Calculated properties

Ba₂In₂As₂P (space group No. 12) by r2SCAN+rVV10 → real permittivity ε′ at 633 nm 11, absorptive part ε2 of the complex permittivity for 633 nm light 5.2
Sr5Ge5Si2 (space group C2/m) by r²SCAN → real permittivity ε′ at 633 nm 5.3, absorptive part ε2 of the complex permittivity for 633 nm light 14
ordered Mg₀.₅Zn₀.₅ (space group No. 221) by r²SCAN → real permittivity ε′ at 633 nm -28, absorptive part ε2 of the complex permittivity for 633 nm light 7.2
Ru₂Pt (space group No. 139) by r²SCAN → real permittivity ε′ at 633 nm -34, absorptive part ε2 of the complex permittivity for 633 nm light 47
RaSrPdO₂F₂ (space group No. 107) by r²SCAN → real permittivity ε′ at 633 nm 3.3, absorptive part ε2 of the complex permittivity for 633 nm light 1.0
TiNbIn (space group P63/mmc) by r²SCAN → real permittivity ε′ at 633 nm 1.4, absorptive part ε2 of the complex permittivity for 633 nm light 26
YPd₈Au₂ (space group No. 12) by r²SCAN → real permittivity ε′ at 633 nm -6.3, absorptive part ε2 of the complex permittivity for 633 nm light 22
Ba₄MgSb₃O₁₂ (space group No. 229) by r²SCAN → real permittivity ε′ at 633 nm 2.7, absorptive part ε2 of the complex permittivity for 633 nm light 0.14
Rh5InGa4 (space group P4/mmm) by r²SCAN → real permittivity ε′ at 633 nm 2.9, absorptive part ε2 of the complex permittivity for 633 nm light 14
MgPt₆Zn₅ (space group No. 71) by r²SCAN → real permittivity ε′ at 633 nm -6.0, absorptive part ε2 of the complex permittivity for 633 nm light 15
Ag2Au3Ge (space group Cmmm) by r²SCAN → real permittivity ε′ at 633 nm -18, absorptive part ε2 of the complex permittivity for 633 nm light 15
Ti3MnRh2Ga3 (space group P-62m) by r²SCAN → real permittivity ε′ at 633 nm 22, absorptive part ε2 of the complex permittivity for 633 nm light 27
VRh₆Sb (space group No. 123) by r²SCAN → real permittivity ε′ at 633 nm -14, absorptive part ε2 of the complex permittivity for 633 nm light 53
Pt₂Cu₃Au (space group No. 123) by r²SCAN → real permittivity ε′ at 633 nm -10, absorptive part ε2 of the complex permittivity for 633 nm light 16
FeCo₂Pt (space group No. 139) by r²SCAN → real permittivity ε′ at 633 nm -10, absorptive part ε2 of the complex permittivity for 633 nm light 28
Ti₂Ni₁₂P₇ (space group No. 174) by r²SCAN → real permittivity ε′ at 633 nm 1.7, absorptive part ε2 of the complex permittivity for 633 nm light 17
Hf₂ZrN (space group No. 65) by r²SCAN → real permittivity ε′ at 633 nm 0.21, absorptive part ε2 of the complex permittivity for 633 nm light 23
SrAg₂BiSb (space group No. 129) by r2SCAN+rVV10 → real permittivity ε′ at 633 nm 11, absorptive part ε2 of the complex permittivity for 633 nm light 12
Ag₃HfTe₄ (space group No. 215) by r2SCAN+rVV10 → real permittivity ε′ at 633 nm 6.0, absorptive part ε2 of the complex permittivity for 633 nm light 0.36
La₄Pt₂Au₃ (space group No. 164) by r²SCAN → real permittivity ε′ at 633 nm -5.2, absorptive part ε2 of the complex permittivity for 633 nm light 12
Mg2Ni3Rh (space group R-3m) by r²SCAN → real permittivity ε′ at 633 nm -8.4, absorptive part ε2 of the complex permittivity for 633 nm light 19
CaAu₂Ga₃ (space group No. 12) by r²SCAN → real permittivity ε′ at 633 nm -8.9, absorptive part ε2 of the complex permittivity for 633 nm light 24
ordered CoGa₀.₅Al₀.₅ (space group No. 123) by r²SCAN → real permittivity ε′ at 633 nm -0.49, absorptive part ε2 of the complex permittivity for 633 nm light 22
Hf₂NbTe₂ (space group No. 139) by r2SCAN+rVV10 → real permittivity ε′ at 633 nm 11, absorptive part ε2 of the complex permittivity for 633 nm light 11
BaCa₂Ga₂Al₃ (space group No. 194) by r²SCAN → real permittivity ε′ at 633 nm 1.9, absorptive part ε2 of the complex permittivity for 633 nm light 22
TaVWMo3 (space group P21/m) by r²SCAN → real permittivity ε′ at 633 nm -1.6, absorptive part ε2 of the complex permittivity for 633 nm light 27
Pt₃ZnB (space group No. 166) by r²SCAN → real permittivity ε′ at 633 nm 1.7, absorptive part ε2 of the complex permittivity for 633 nm light 24
Co₄InS₈ (space group No. 216) by r²SCAN → real permittivity ε′ at 633 nm 7.3, absorptive part ε2 of the complex permittivity for 633 nm light 12
Rb₃Ag₂MgBr₉ (space group No. 164) by r2SCAN+rVV10 → real permittivity ε′ at 633 nm 1.2, absorptive part ε2 of the complex permittivity for 633 nm light 1.7
MoRhPd (space group No. 107) by r²SCAN → real permittivity ε′ at 633 nm -11, absorptive part ε2 of the complex permittivity for 633 nm light 31
Ca₃Au₂Bi₃ (space group No. 63) by r2SCAN+rVV10 → real permittivity ε′ at 633 nm 9.0, absorptive part ε2 of the complex permittivity for 633 nm light 19
Ca₂Rh₃Ir₃B₄ (space group No. 10) by r²SCAN → real permittivity ε′ at 633 nm 6.8, absorptive part ε2 of the complex permittivity for 633 nm light 15